{"compound": "La2(C4O4)(SO4)2·4H2O", "space_group": "P21/c, No. 14", "method": "r²SCAN+rVV10", "energy above the convex hull [meV atom⁻¹]": 90, "cohesive energy of the solid [eV/atom]": 5.02, "calculated density [g cm⁻³]": 3.22}
{"compound": "Al2Au2MgBa", "space_group": "P-3m1, No. 164", "method": "r²SCAN", "L* value": 76, "color coordinate a*": 4, "b*": -2, "colour coordinate C* (CIELAB)": 4}
{"compound": "SnSrTe2", "space_group": "R-3m, No. 166", "method": "r²SCAN+rVV10", "remark": "without LO-TO splitting", "maximum zone-center phonon frequency (no LO-TO splitting) [cm⁻¹]": 137}
{"compound": "Au3PdW", "space_group": "Cm, No. 8", "method": "r²SCAN", "computed energy band gap [eV]": 0.0}
{"compound": "Mn3OF5", "space_group": "C2/m, No. 12", "method": "r²SCAN+U", "energy above the convex hull [meV atom⁻¹]": 40, "calculated density [g cm⁻³]": 4.18}
{"compound": "VNb4O12", "space_group": "P1, No. 1", "method": "r²SCAN+U and HSE06", "static dielectric constant ε0": 37}
{"compound": "ZnGeAs2(110) (I-42d)/YNiBi(110) (F-43m) heterojunction", "method": "r²SCAN+rVV10 with HSE06 band edges", "valence band offset ΔEv (positive if lower in YNiBi) [eV]": -0.31, "conduction band offset ΔEc (positive if lower in YNiBi) [eV]": 0.49}
{"compound": "NiMgO2", "space_group": "R-3m, No. 166", "system": "at a temperature of 600 K", "method": "r²SCAN+U", "50% quantile of the κL-weighted phonon frequency distribution [cm⁻¹]": 130, "90% quantile of the κL-weighted phonon frequency distribution [cm⁻¹]": 365}
{"compound": "ZrPtAl", "space_group": "P-62m", "system": "-1% uniaxial strain along [1-100]", "method": "GGA-PBEsol", "remark": "doubtful: the average over energy may be far from the value at the Fermi level itself, and can even change the other way", "electronic DOS in a window of about ±0.2 eV centered on the Fermi energy [states/eV per atom]": 0.639}
{"compound": "CsTaSiS5", "space_group": "P-1", "method": "r²SCAN+rVV10", "average volume of cesium atoms by Bader partitioning [Å3]": 36.0, "average volume of tantalum atoms by Bader partitioning [Å3]": 12.1, "average volume of silicon atoms by Bader partitioning [Å3]": 5.6, "average volume of sulfur atoms by Bader partitioning [Å3]": 29.9}
{"compound": "LaPd2Au", "space_group": "Pmma", "method": "r²SCAN", "plasma frequency ωp [eV]": 3.27, "rms Fermi velocity ⟨v_F²⟩^(1/2) [×10⁵ m/s]": 5.62, "ρλ [×10⁻¹⁶ Ω m²]": 27.3, "min. plasma freq. [eV]": 3.19, "ωp,max [eV]": 3.38, "ρ0λ along the best axis [×10⁻¹⁶ Ω m²]": 26.5}
{"compound": "Ga0.375Al0.625N/Al0.9375In0.0625N heterostructure, pseudomorphic on Al0.9375In0.0625N(0001)", "method": "HSE06+SOC", "conduction band offset ΔEc (positive if lower in Ga0.375Al0.625N) [eV]": 0.195, "computed band gap of Ga0.375Al0.625N [eV]": 4.623, "computed band gap of Al0.9375In0.0625N [eV]": 4.946}
{"compound": "IrCoPbO6", "space_group": "P-31m", "method": "GGA-PBEsol", "magnetization M [μB/atom]": 0.1}
{"compound": "ordered In0.5GaAl0.5NAs", "space_group": "Pm, No. 6", "system": "at 2 GPa", "method": "PET-OMat-S (machine-learned potential)", "softest optical mode frequency at q = 0 (negative if unstable) [cm⁻¹]": 55.65}
{"compound": "largely disordered Al3Be/a-ZrO2 stack, interfacial oxygen 7 nm⁻²", "method": "r²SCAN", "remark": "a learned potential made the glass", "separated-electrode WF [eV]": 4.294}
{"compound": "V13ZnO18", "space_group": "P1, No. 1", "method": "r²SCAN+U", "shear modulus G [GPa]": 79, "Young modulus [GPa]": 199}